SnGeBi4Te8 (space group C2/m) by rev-vdW-DF2 => unit-cell volume (28 atoms) 933.0 Å³
C12H12N2Te2 (space group P-1, #2) by PET-MAD-S 1.6+D3(BJ) (machine-learned potential) => unit-cell volume (28 atoms) 319.5 Å³, volume per atom 11.41 Å³
Ir4Zr7Y3 (space group C2/m, #12) by r²SCAN => unit cell volume 628.6 Å³, number of atoms in the cell 28
Fe4O4(AsO4)3 (space group P-43m) by r2SCAN+U => volume of the conventional unit cell 471.0 Å³, number of atoms in the cell 23
β′-molybdic oxide (space group P2_1/c, #14) by rev-vdW-DF2 => cell volume 419.6 Å³, number of formula units Z 8
W3Se4STe (space group Cm, #8) by optPBE-vdW => volume of the conventional unit cell 399.9 Å³, number of formula units Z 2
Sc2(CN2)3 (space group P6322) by r²SCAN => cell volume 295.9 Å³, number of formula units Z 2, volume per atom 13.45 Å³
YNaTe4O10 (space group P4_2/nbc, #133) by HSE06+D3 => volume of the conventional unit cell (64 atoms) 1039 Å³, volume per atom 16.24 Å³